With r2SCAN+rVV10 with HSE06 band edges, we obtain for P42/mnm IrO2(101) on P63mc CdSe(10-10) (remark: this method failed a lab check: a barrier's change between two metals on one substrate) a φBn of 0.65 eV and a φBp of 0.80 eV. Calculations on the IrSi/AlGaN2(000-1) interface with r2SCAN with HSE06 band edges (remark: this method failed its lab check) yield a φBn of 1.75 eV and a φBp of 2.43 eV. Calculations on a NdZn(110) contact on SrAs(10-10) with r2SCAN+rVV10 with HSE06 band edges (remark: this method failed a lab check: a barrier's change between two metals on one substrate; 4f levels left out) yield a φBn of -0.01 eV and a φBp of 0.58 eV. With r2SCAN+rVV10 with HSE06 band edges, we obtain for a TaB2(10-12) contact on Ag2ZnSiS4(010) (remark: this method failed a lab check: a barrier's change between two metals on one substrate) a φBn of 1.30 eV and a φBp of 1.68 eV. Calculations on a BaMoO3(110) contact on InGaO3(11-20) with r2SCAN+rVV10 with HSE06 band edges (remark: this method failed a lab check: a barrier's change between two metals on one substrate) yield a φBn of -0.179 eV and a φBp of 3.48 eV. Calculations on Fm-3m Ag(100) on Pca21 PtGeSe(010) with r2SCAN+rVV10 with HSE06 band edges (remark: this method failed a lab check: a barrier's change between two metals on one substrate) yield a φBn of 0.27 eV and a φBp of 0.63 eV. Calculations on the CoSi2/N-terminated diamond(110) interface with r2SCAN with HSE06 band edges (remark: this method failed its lab check) yield a φBn of 2.68 eV and a φBp of 2.62 eV. With r2SCAN with HSE06 band edges, we obtain for the YGa2/4H-SiC(0001) interface (remark: this method failed its lab check) a φBn of 1.29 eV and a φBp of 1.84 eV. Calculations on the ScCu/GaP(100) interface with r2SCAN with HSE06 band edges (remark: this method failed its lab check) yield a φBn of 0.82 eV and a φBp of 1.41 eV. Calculations on a Cd(10-10) contact on YCuO2(11-20) with r2SCAN+rVV10 with HSE06 band edges (remark: this method failed a lab check: a barrier's change between two metals on one substrate) yield a φBn of 1.91 eV and a φBp of 2.02 eV. With r2SCAN+rVV10 with HSE06 band edges, we obtain for 1L GaS supported on TaSe2 (remark: this method failed a lab check: a barrier's change between two contacts, against spectra) a φBn of 1.90 eV and a φBp of 1.38 eV. With r2SCAN with HSE06 band edges, we obtain for the TiS/β-Ga2O3(010) interface (remark: this method failed its lab check) a φBn of 0.22 eV and a φBp of 3.96 eV.